Calculated properties

BrHS (space group P21)
functional: r2SCAN+D4
formation energy: -0.1 eV per atom